Computed values

| crystal | space group | method | remark | result |
|---|---|---|---|---|
| CdZn3Ge2O8 | R-3m | PET-OMAD-S (machine-learned potential) | - | cell volume (hexagonal axes) 458.1 Å³; number of formula units Z 3 |
| Fe$_9$Be$_9$AlSi$_8$ | I4mm | r2SCAN | - | cell volume (Z = 2) 520.0 Å³; volume per atom 9.630 Å³ |
| HfTe | P-6m2 | r²SCAN+rVV10 | - | cell volume 46.36 Å³; number of formula units Z 1; volume per atom 23.18 Å³ |
| monoclinic InSe | C2/m | PET-MAD-S 1.6+D3(BJ) (machine-learned potential) | - | cell volume (8 atoms) 215.1 Å³ |
| Li$_3$MnO$_2$F$_2$ | Cmmm | r²SCAN+U | - | cell volume 139.4 Å³; number of atoms in the cell 16 |
| Cs$_4$MgCdPb$_2$ | C2/m | PBEsol | - | cell volume 733.4 Å³; number of formula units Z 2 |
| MgHfPt4Zn2 | P4/mmm | MACE-MPA-0 (machine-learned potential) | - | cell volume 127.3 Å³; number of atoms in the cell 8 |
| Cu$_2$SnO$_2$ | P2$_1$/c | r2SCAN | - | cell volume (Z = 4) 274.8 Å³ |
| TlCuZrSe3 | Cmcm | HSE06 | - | cell volume (Z = 4) 582.4 Å³ |
| RuCuBi$_2$O$_6$ | R3 | optPBE-vdW | not the ground state; doubtful | cell volume (hexagonal axes, 30 atoms) 410.7 Å³ |
| Sn$_2$Mo$_2$S$_5$Se$_3$ | Cm | r²SCAN+D3(BJ) | - | cell volume 529.0 Å³; number of formula units Z 2; volume per atom 22.04 Å³ |
| SrHfPd$_2$ | P4/mmm | LDA | - | cell volume (Z = 1) 80.81 Å³ |
| HfW$_2$N$_4$ | Pbcn | r2SCAN | - | cell volume 314.4 Å³; number of formula units Z 4; volume per atom 11.23 Å³ |
| Sr$_4$Se$_3$S | Pm-3m | PET-OMat-S (machine-learned potential) | - | cell volume 243.6 Å³; number of formula units Z 1 |
| Ni$_2$PdSb$_3$Te | P3m1 | r2SCAN | - | cell volume (Z = 1) 142.7 Å³; volume per atom 20.38 Å³ |
| titanium dioxide | P4$_2$/nmc | PBEsol+SOC | - | cell volume (Z = 2) 57.99 Å³ |
| K$_2$LuInO$_4$ | P2/m | r²SCAN+D3(BJ) | - | cell volume (8 atoms) 117.4 Å³ |
| Mg6SnAl | P4/mmm | PET-MAD-S 1.6 (machine-learned potential) | - | cell volume 170.9 Å³; number of atoms in the cell 8 |
| CaCl2 | Fm-3m | CHGNet 0.3.0+D3(BJ) (machine-learned potential) | - | cell volume 298.1 Å³; number of formula units Z 4 |
| MnRh$_2$O$_4$ | Fd-3m | MACE-MPA-0 (machine-learned potential) | - | cell volume (56 atoms) 666.6 Å³ |
| Ga$_2$AlBP$_4$ | Pm | RPBE | - | cell volume 151.9 Å³; number of formula units Z 1 |
| TaW$_2$ | Cmmm | PBEsol | - | cell volume (Z = 4) 194.6 Å³ |
| Ti$_3$W | Fm-3m | MACE-MPA-0 (machine-learned potential) | - | cell volume (Z = 4) 260.7 Å³; volume per atom 16.29 Å³ |
| IrCo$_2$NiSi$_8$ | R3m | PBE | - | cell volume (hexagonal axes, 36 atoms) 490.3 Å³; volume per atom 13.62 Å³ |
| Ba$_2$PtSn$_6$ | P-3m1 | r2SCAN | - | cell volume (9 atoms) 263.2 Å³ |
| Cd$_3$Se$_2$Te | Fdd2 | HSE06 | - | cell volume 2974 Å³; number of formula units Z 16; volume per atom 30.98 Å³ |
| perovskite KVF3 | Pm-3m | r2SCAN | - | cell volume (Z = 1) 70.30 Å³ |
| FeCo$_3$Ni$_2$ | P3m1 | r2SCAN | - | cell volume 65.12 Å³; number of formula units Z 1; volume per atom 10.85 Å³ |
| Mo7B2 | P-4m2 | r2SCAN | - | cell volume (72 atoms) 954.7 Å³ |
| BaSi$_6$N$_8$O | Imm2 | r2SCAN | - | cell volume (Z = 2) 381.9 Å³ |
| chromium(II) oxide | P-62m | r2SCAN | not the ground state | cell volume (Z = 3) 65.76 Å³; volume per atom 10.96 Å³ |
| Mn$_2$RhGa | P4/mmm | PBEsol | - | cell volume 53.94 Å³; number of formula units Z 1 |